Calculations on a CdSe (110) (F-43m)/HoNiSb (110) (F-43m) junction with r²SCAN+rVV10 yield a work of separation per unit area of 1.78 J/m2, a minimum atom–atom distance between film and substrate of 2.48 angstrom and an interfacial dipole of 0.92 eV. With r²SCAN+rVV10, we obtain for WSi2 (110) (molybdenum disilicide structure) covered by AgMg (110) an interface separation energy of 2.25 J/m2, a work of adhesion (capped at twice the metal surface energy) of 2.18 J/m2, a θc of 0 ° and an interfacial distance of 2.34 angstrom. Calculations on an Y2SiO5 (10-1) (C2/c)/InSe (0001) (P-6m2) junction with r²SCAN+rVV10 yield a work of separation per unit area of 0.27 J/m2, a minimum atom–atom distance between film and substrate of 2.97 angstrom and an interfacial dipole of 0.19 eV. Calculations on a Na (100) (Im-3m)/CoO (100) (Fm-3m) junction with r²SCAN+rVV10 (remark: this method failed a lab check: work of separation) yield a work of separation per unit area of 0.675 J/m2. With r²SCAN+rVV10, we obtain for a FePt (101) (P4/mmm)/SrGa4O7 (100) (C2/c) junction (remark: this method failed a lab check: work of separation) a work of separation per unit area of 2.28 J/m2. Calculations on Al-ended V2AlC (0001) (211 MAX structure) covered by W (110) with r²SCAN+rVV10 yield an interface separation energy of 4.33 J/m2, a work of adhesion (capped at twice the metal surface energy) of 4.33 J/m2, a θc of 84 ° and an interfacial distance of 2.21 angstrom. With r²SCAN+rVV10, we obtain for an As2O5 (101) (P212121)/BN (0001) (P63/mmc) junction a work of separation per unit area of 0.205 J/m2, a minimum atom–atom distance between film and substrate of 2.85 angstrom and an interfacial dipole of 0.262 eV. Calculations on a Nb3B2 (110) (P4/mbm)/Mo (100) (Im-3m) junction, fit 4 with r²SCAN+rVV10 yield a work of separation per unit area of 5.04 J/m2, a minimum atom–atom distance between film and substrate of 1.99 angstrom and a work function of Nb3B2 minus that of Mo of 0.784 eV. With r²SCAN+rVV10, we obtain for P21/m Bi2In4S9(001) on F-43m ZnS(100), fit 2 a work of separation per unit area of 0.705 J/m2, a minimum atom–atom distance between film and substrate of 2.30 angstrom and an interfacial dipole of -0.602 eV. Calculations on a RbLaSe2 (10-11) (R-3m)/SrMg2As2 (10-11) (P-3m1) junction, fit 2 with r²SCAN+rVV10 yield a work of separation per unit area of 0.664 J/m2, a minimum atom–atom distance between film and substrate of 2.53 angstrom and an interfacial dipole of -0.311 eV. Calculations on a BaPd (010) (Cmcm)/LaYO3 (100) (Pnma) junction with r²SCAN+rVV10 (remark: this method failed a lab check: work of separation) yield a work of separation per unit area of 0.75 J/m2. With r²SCAN+rVV10, we obtain for a Hf (10-10) (P63/mmc)/La2O2Te (102) (I4/mmm) junction (remark: this method failed a lab check: work of separation) a work of separation per unit area of 1.41 J/m2. Calculations on a NdOBr (001) (P4/nmm)/TiS2 (0001) (P-3m1) junction with r²SCAN+rVV10 yield a work of separation per unit area of 0.235 J/m2, a minimum atom–atom distance between film and substrate of 3.54 angstrom and an interfacial dipole of -0.142 eV. With r²SCAN+rVV10, we obtain for a Cs2S (101) (Pnma)/HfO2 (10-1) (P21/c) junction a work of separation per unit area of 0.99 J/m2, a minimum atom–atom distance between film and substrate of 2.60 angstrom and an interfacial dipole of -3.78 eV. With r²SCAN+rVV10, we obtain for P42/mnm TiO2(101) on P63/mmc WS2(0001) a work of separation per unit area of 0.368 J/m2, a minimum atom–atom distance between film and substrate of 2.91 angstrom and an interfacial dipole of 0.227 eV. Calculations on F-43m SiC(110) on F-43m AlSb(110) with r²SCAN+rVV10 yield a work of separation per unit area of 2.00 J/m2, a minimum atom–atom distance between film and substrate of 1.99 angstrom and an interfacial dipole of 0.714 eV.